First-principles data

PET-MAD-S 1.6 (machine-learned potential) predicts that Li₂CdZnP₂ (R3m) has a unit cell volume (hexagonal axes) of 309.5 Å³ and a number of atoms in the cell of 18. PET-OMat-S (machine-learned potential) gives SnZn₃O₄ (P3m1) a unit cell volume of 111.4 Å³, a number of formula units Z of 1 and a volume per atom of 13.92 Å³. CHGNet 0.3.0 (machine-learned potential) gives CoNi₃Si₄ (Pm) (remark: doubtful: it relaxed to a cell whose proportions differ from the given one's by over 8%) a unit cell volume of 96.32 Å³ and a number of formula units Z of 1. r²SCAN+rVV10 predicts that Cs4SnTe2Se (Cm) has a unit cell volume (16 atoms) of 783.5 Å³. WC gives Li₂HgSe (Fm3̄m) a unit cell volume (16 atoms) of 300.2 Å³ and a volume per atom of 18.76 Å³. rev-vdW-DF2 predicts that Ni₄AgBi₅ (Cmcm) has a unit cell volume of 831.6 Å³, a number of atoms in the cell of 40 and a volume per atom of 20.79 Å³. DFT-PBEsol gives Rb₂Ag₂ThS₄ (C2/m) a unit cell volume of 458.2 Å³, a number of formula units Z of 2 and a volume per atom of 25.46 Å³. DFT-PBEsol predicts that MoSiGe (Cmmm) has a unit cell volume (Z = 4) of 168.8 Å³ and a volume per atom of 14.07 Å³. DFT-r2SCAN gives NbMoO₄ (I4₁md) a unit cell volume of 274.1 Å³ and a number of formula units Z of 4. DFT-r2SCAN gives Ti₃VAu₂ (Cm) a unit cell volume of 195.3 Å³ and a number of formula units Z of 2. DFT-PBEsol gives WMoRu₂ (Pmmm) a unit cell volume of 57.86 Å³ and a number of formula units Z of 1. PET-MAD-S 1.6 (machine-learned potential) gives K₃RhClF₅ (Cm) a unit cell volume of 416.5 Å³ and a number of atoms in the cell of 20. PET-OMAD-S (machine-learned potential) predicts that Al2SbBi (P-4m2) has a unit cell volume (Z = 1) of 121.9 Å³. optB88-vdW predicts that Mg₂SeTe (P3m1) has a unit cell volume (4 atoms) of 123.2 Å³. PBE+D3(BJ) gives GaB₃N₃Sb (Pmm2) a unit cell volume (Z = 1) of 103.6 Å³ and a volume per atom of 12.95 Å³. r²SCAN+U gives SrNd2Co2Si3O12 (I41/acd) a unit cell volume of 1898 Å³, a number of formula units Z of 8 and a volume per atom of 11.86 Å³. DFT-PBEsol predicts that Ga₅AlN₆ (P3m1) has a unit cell volume (12 atoms) of 134.6 Å³. SCAN gives rock-salt yttrium nitride a unit cell volume (Z = 4) of 117.0 Å³ and a volume per atom of 14.62 Å³. DFT-PBEsol predicts that VGaO3 (R3c) has a unit cell volume (hexagonal axes, Z = 6) of 296.3 Å³ and a volume per atom of 9.877 Å³. DFT-PBEsol predicts that IrZn₄ (I4/m) has a unit cell volume of 135.9 Å³, a number of formula units Z of 2 and a volume per atom of 13.59 Å³. DFT-r2SCAN gives HfZrMo₄ (F4̄3m) a unit cell volume (24 atoms) of 434.4 Å³. r²SCAN+rVV10 predicts that BaPb₄S₅ (Immm) has a unit cell volume (Z = 2) of 549.6 Å³. DFT-PBEsol predicts that W₂Re (Fmmm) has a unit cell volume (Z = 4) of 184.3 Å³. DFT-r2SCAN gives PdAu₂Sn₄ (R3̄m) a unit cell volume (hexagonal axes) of 483.0 Å³ and a number of formula units Z of 3.